First-principles data

[r²SCAN] SrCa2Au3 [P4/mmm]: energy above hull = 49 meV/atom, cohesive energy = 3.50 eV/atom, states at Fermi level = 0.67 per eV per atom, unenhanced Sommerfeld coefficient = 9.42 mJ/(mol K²), density = 8.48 g/cm³, formation energy with spin-orbit coupling = -0.795 eV/atom